DFT results

- (0 0 1) monoclinic Bi2Pd3S2 surface (C2/m): r2SCAN+rVV10 specific surface energy 0.51 J m-2
- monoclinic barium diselenide (C2/c), Ba vacancy defect: HSE06 (remark: further charges may be stable) double donor level (+/2+) above Ev 0.24 eV, double donor level (+/2+) below Ec 1.40 eV, transition level (−/+) above Ev 0.62 eV, transition level (−/+) below Ec 1.02 eV, double acceptor level (2−/−) above Ev 0.81 eV, double acceptor level (2−/−) below Ec 0.83 eV
- monoclinic Al7GaN8 (Cm), Al-site Mg, Wyckoff position 2a (0.09, 0, 0.67): r2SCAN with HSE06 band edges (remark: further charges may be stable) zero-phonon line for electron capture in charge state 0 4.20 eV, lattice relaxation energy for electron capture by the 0 charge state 0.60 eV, average phonon energy ⟨ħω⟩ for electron trapping at a defect of charge 0 73 meV, lower limit on the Huang–Rhys factor for electron capture by a center of charge 0 8.2, classical NMP barrier (e⁻ capture, initial charge state 0) 5.36 eV, free-to-bound emission peak (radiative electron capture, initial q = 0) 3.60 eV
- Ca6SiGeO2 (P4/mmm): LDA volume 19.5 A^3/atom